DFT results

With DFT-r2SCAN, we obtain for monoclinic Sc₂CuGa₂ (C2/m) a permittivity at 633 nm (ε1) of -2.8 and a permittivity at 633 nm (ε2) of 13.
With DFT-r2SCAN, we obtain for tetragonal Mg₄NiRh₅ (P4/mmm) a permittivity at 633 nm (ε1) of -7.3 and a permittivity at 633 nm (ε2) of 17.
Calculations on orthorhombic VW₂MnB₄ (Pmm2) with DFT-r2SCAN yield a permittivity at 633 nm (ε1) of 0.96 and a permittivity at 633 nm (ε2) of 23.
Calculations on tetragonal Cu₂GeSiAs₄ (I4̄) with DFT-r2SCAN yield a permittivity at 633 nm (ε1) of 3.1 and a permittivity at 633 nm (ε2) of 5.0.
Calculations on tetragonal Sc₃GaAl₂ (P4/mmm) with DFT-r2SCAN yield a permittivity at 633 nm (ε1) of -1.7 and a permittivity at 633 nm (ε2) of 30.
With DFT-r2SCAN, we obtain for orthorhombic Y₃Pt₂Si₃ (Cmcm) a permittivity at 633 nm (ε1) of 2.4 and a permittivity at 633 nm (ε2) of 18.
With DFT-r2SCAN, we obtain for AgIn2GaSn (P4/nmm) a permittivity at 633 nm (ε1) of -40 and a permittivity at 633 nm (ε2) of 21.
Calculations on NbSe5 (Cmcm) with r²SCAN+rVV10 yield a permittivity at 633 nm (ε1) of 0.95 and a permittivity at 633 nm (ε2) of 7.4.